DFT results

Crystal; Space group; Functional; Cell volume V (20 atoms) [Å³]
tetragonal MgCd4Te5; I-4; r2SCAN+rVV10; 686.8